Simulation summary

Crystal & Symmetry & Method & Remark & Result \\
\hline
intermetallic Sr3Al2Sn4 & #12 & r²SCAN & - & unit-cell volume 534.9 Å³; number of formula units Z 2 \\
Ta5C2N3 & R-3m & PET-OMat-S (machine-learned potential) & - & unit cell volume (hexagonal axes) 330.4 Å³; number of atoms in the cell 30 \\
Na2LiWO3F3 & #146 & r2SCANh & - & volume of the unit cell (hexagonal axes, 30 atoms) 366.1 Å³ \\
Na3Ba2CaP2As & #38 & PBEsol & - & volume of the unit cell (18 atoms) 471.6 Å³ \\
erbium tantalum oxide ErTaO4 & #119 & PET-OMat-S (machine-learned potential) & - & conventional cell volume 177.0 Å³; number of formula units Z 2 \\
intermetallic Fe3Pt2Pd3 & #115 & PET-OMat-S (machine-learned potential) & - & conventional cell volume (Z = 1) 114.8 Å³ \\
NbVO5 & P4/nmm & r²SCAN & - & cell volume 187.5 Å³; number of formula units Z 2; volume per atom 13.40 Å³ \\
Zr2Ti3VC6 & P4/mmm & r2SCAN+SOC & - & unit cell volume 132.2 Å³; number of atoms in the cell 12 \\
In3P2Sb & #156 & r2SCAN+rVV10+SOC & - & volume of the conventional unit cell 170.1 Å³; number of formula units Z 1 \\
Pa(PO4)F2 & Pmmn & r2SCAN+rVV10 & - & unit-cell volume 276.2 Å³; number of formula units Z 2 \\
YC2 & P6/mmm & LDA & - & unit cell volume 28.15 Å³; number of atoms in the cell 3 \\
C15 ScAl2 & Fd-3m & PBEsol & - & conventional cell volume (24 atoms) 427.1 Å³; volume per atom 17.79 Å³ \\
iron tantalum nitride FeTaN2 & #187 & PET-OMat-S (machine-learned potential) & - & unit-cell volume (Z = 1) 41.03 Å³ \\
IrAl2 & Fm-3m & SCAN+rVV10 & - & unit-cell volume (12 atoms) 196.3 Å³ \\
intermetallic Sr8Ni11Rh & #164 & r2SCAN+rVV10 & - & volume of the conventional unit cell (Z = 1) 500.0 Å³; volume per atom 25.00 Å³ \\
Ra2SnBr3Cl3 & #62 & HSEsol & - & unit cell volume (Z = 4) 1121 Å³ \\
intermetallic NbRuBi & #99 & r2SCAN+rVV10 & - & volume of the conventional unit cell 122.6 Å³; number of atoms in the cell 6 \\
hafnium nitride Hf6N7 & #164 & r²SCAN & - & cell volume (Z = 1) 150.5 Å³ \\
cesium mercury iodide Cs2Hg3I8 & #8 & PBEsol & - & unit cell volume 1164 Å³; number of atoms in the cell 26; volume per atom 44.77 Å³ \\
RbKCuAuCl2Br4 & #119 & r²SCAN & - & unit cell volume (20 atoms) 593.3 Å³ \\
WMoSe6 & P4mm & PET-MAD-S 1.6 (machine-learned potential) & doubtful: it relaxed to a cell whose proportions differ from the given one's by over 8% & unit cell volume (8 atoms) 257.9 Å³ \\
lanthanum aluminum fluoride LaAlF6 & #148 & r2SCAN+rVV10 & - & cell volume V (hexagonal axes) 268.1 Å³; number of formula units Z 3 \\
calcium lanthanum vanadium oxide CaLa2VO6 & #148 & r2SCAN+D3(BJ) & - & conventional cell volume (hexagonal axes) 393.8 Å³; number of atoms in the cell 30 \\
FeTiS2I2 & #44 & r2SCAN+rVV10 & - & unit cell volume 611.0 Å³; number of atoms in the cell 24; volume per atom 25.46 Å³ \\
Co4N & Pm-3m & r²SCAN & - & unit cell volume (Z = 1) 50.85 Å³; volume per atom 10.17 Å³ \\
intermetallic PdPt5Cu2 & #139 & HSE06 & - & cell volume (Z = 2) 228.9 Å³; volume per atom 14.31 Å³ \\
AgAl5Se8 & P-42m & r2SCAN+rVV10 & - & unit cell volume (14 atoms) 342.7 Å³ \\
intermetallic Ti4NbGa3 & #140 & SevenNet-0 (machine-learned potential) & - & unit cell volume (Z = 4) 534.3 Å³ \\
SiGe7 & #146 & Tersoff (force field) & - & unit cell volume (hexagonal axes, 24 atoms) 494.9 Å³ \\
lithium aluminum tin oxide LiAlSn3O8 & #186 & HSE06 & - & unit cell volume (Z = 2) 294.3 Å³; volume per atom 11.32 Å³ \\
Sr3Sc2O5Se & #123 & r²SCAN & - & volume of the conventional unit cell 182.6 Å³; number of atoms in the cell 11 \\
tungsten niobium carbide W3NbC4 & #38 & PET-MAD-S 1.6 (machine-learned potential) & - & volume of the unit cell (16 atoms) 172.5 Å³ \\